DFT results

TlInTe in P2_1/c
functional: r²SCAN+rVV10
volume of the conventional unit cell: 375.8 Å³
number of formula units Z: 4

K2NiF4-type La2CoO4
functional: SevenNet-l3i5 (machine-learned potential)
volume of the conventional unit cell (Z = 2): 194.5 Å³

VO2 in Imm2
functional: r²SCAN+U
volume of the conventional unit cell: 269.5 Å³
number of atoms in the cell: 24

Hf3NbCN3 in Amm2
functional: HISS+SOC
volume of the conventional unit cell: 183.1 Å³
number of atoms in the cell: 16

ZnPtO3 in R-3
functional: r²SCAN
volume of the conventional unit cell (hexagonal axes, Z = 6): 325.5 Å³

KNiO6I in P312
functional: r²SCAN
volume of the conventional unit cell (9 atoms): 128.9 Å³
volume per atom: 14.33 Å³

MgGa2Te2S2 in P-3m1
functional: r²SCAN+rVV10
volume of the conventional unit cell (7 atoms): 181.4 Å³

rock-salt CdS
functional: GGA-PBEsol
volume of the conventional unit cell: 157.9 Å³
number of atoms in the cell: 8

CuIn in R-3m
functional: r²SCAN
volume of the conventional unit cell (hexagonal axes, 6 atoms): 106.8 Å³
volume per atom: 17.80 Å³

Ti3MoN4 in P6_3/mmc
functional: r²SCAN
volume of the conventional unit cell (16 atoms): 153.6 Å³

KAlO2 in Pna2_1
functional: GGA-PBEsol
volume of the conventional unit cell: 232.5 Å³
number of atoms in the cell: 16

Co3AgPd2Sb6 in R-3
functional: r²SCAN
volume of the conventional unit cell (hexagonal axes): 680.7 Å³
number of atoms in the cell: 36
volume per atom: 18.91 Å³

Sr2VWO6 in I4/m
functional: r²SCAN+U
volume of the conventional unit cell: 246.4 Å³
number of formula units Z: 2
volume per atom: 12.32 Å³

BaFeN3 in Pmc2_1
functional: PET-OMat-S (machine-learned potential)
volume of the conventional unit cell (10 atoms): 179.2 Å³

UAs2 in P4/nmm
functional: PBE+D3
volume of the conventional unit cell: 121.9 Å³
number of atoms in the cell: 6
volume per atom: 20.32 Å³

Sm4Cu3MoO12 in P2_1/m
functional: r²SCAN+U
volume of the conventional unit cell (Z = 2): 544.4 Å³
volume per atom: 13.61 Å³